Calculated properties

Q: What does r2SCAN+rVV10 give for cubic AlSb (100) grown on orthorhombic In4Se3 (010)?
A: The work of separation W_sep is 0.77 J m-2, the shortest nearest-neighbor distance across the interface is 2.47 Å and the interface dipole Δ is 0.78 eV.

Q: What does r2SCAN+rVV10 give for cubic NbO (100) grown on cubic TaN (100)?
A: The work of separation W_sep is 4.62 J m-2, the shortest nearest-neighbor distance across the interface is 2.19 Å and the contact potential difference is 0.252 eV.

Task: estimate the r2SCAN+rVV10 result for triclinic In4Sn3O12 (001) grown on tetragonal NaMgAs (001).
Answer: work of separation W_sep 1.15 J m-2, shortest nearest-neighbor distance across the interface 2.13 Å and interface dipole Δ 1.99 eV

Task: estimate the r2SCAN+rVV10 result for orthorhombic HfGe2 (010) grown on tetragonal Zr2Ni (110).
Answer: work of separation W_sep 3.87 J m-2, shortest nearest-neighbor distance across the interface 2.72 Å and contact potential difference 1.70 eV

Q: What does r2SCAN+rVV10 give for monoclinic Y2SiO5 (10-1) grown on orthorhombic SrZnO2 (101)?
A: The work of separation W_sep is 1.13 J m-2, the shortest nearest-neighbor distance across the interface is 2.00 Å and the interface dipole Δ is 1.84 eV.

Task: estimate the r2SCAN+rVV10 result for the anti-CdI2-structured Ta2C (0001)/Zn (0001) interface.
Answer: work of separation W_sep 3.43 J m-2, interfacial work of adhesion (bounded above by 2γ of the metal) 1.15 J m-2, contact angle θ 0 deg and interface spacing 2.12 Å

Task: estimate the r2SCAN+rVV10 result for rhombohedral Al2O3 (01-12) grown on hexagonal PbI2 (0001) [4H polytype], coincidence cell 2.
Answer: work of separation W_sep 0.261 J m-2, shortest nearest-neighbor distance across the interface 3.20 Å and interface dipole Δ 0.157 eV

Q: What does r2SCAN+rVV10 give for hexagonal MoTe2 (0001) grown on rhombohedral IrF3 (0001)?
A: The work of separation W_sep is 0.960 J m-2, the shortest nearest-neighbor distance across the interface is 2.52 Å and the interface dipole Δ is -2.36 eV.